[DFT (r2SCAN)] CaCdGe [P-62m, No. 189]: real dielectric function ε_1(633 nm) = 4.1, imaginary relative permittivity (2nk) at 633 nm = 39
[DFT (r2SCAN)] Cu9ZnAl2 [P4/mmm, No. 123]: real dielectric function ε_1(633 nm) = -12, imaginary relative permittivity (2nk) at 633 nm = 2.8
[DFT (r2SCAN)] YPt2In7 [I4/mmm]: real dielectric function ε_1(633 nm) = -6.2, imaginary relative permittivity (2nk) at 633 nm = 20
[DFT (r2SCAN)] LaIrSiN [P4/nmm, No. 129]: real dielectric function ε_1(633 nm) = 6.6, imaginary relative permittivity (2nk) at 633 nm = 6.6
[DFT (r2SCAN)] Hf5NiSn3 [P63/mcm, No. 193]: real dielectric function ε_1(633 nm) = 4.9, imaginary relative permittivity (2nk) at 633 nm = 15
[DFT (r2SCAN)] tetragonal YC2 [I4/mmm, No. 139]: real dielectric function ε_1(633 nm) = -8.6, imaginary relative permittivity (2nk) at 633 nm = 0.79
[DFT (r2SCAN)] W3IrB3 [Cmcm, No. 63]: real dielectric function ε_1(633 nm) = -1.0, imaginary relative permittivity (2nk) at 633 nm = 30
[DFT (r2SCAN)] NbNi8 [I4/mmm, No. 139]: real dielectric function ε_1(633 nm) = -9.3, imaginary relative permittivity (2nk) at 633 nm = 34
[DFT (r2SCAN)] NbRuB [P-62m]: real dielectric function ε_1(633 nm) = 15, imaginary relative permittivity (2nk) at 633 nm = 31
[DFT (r2SCAN)] Pd9CuAl2 [P4/mmm, No. 123]: real dielectric function ε_1(633 nm) = -10, imaginary relative permittivity (2nk) at 633 nm = 23
[DFT (r2SCAN)] PdAl4Si [R-3m, No. 166]: real dielectric function ε_1(633 nm) = 3.2, imaginary relative permittivity (2nk) at 633 nm = 14
[DFT (r2SCAN)] Y2CuGa2Ge [P-6m2, No. 187]: real dielectric function ε_1(633 nm) = 0.25, imaginary relative permittivity (2nk) at 633 nm = 14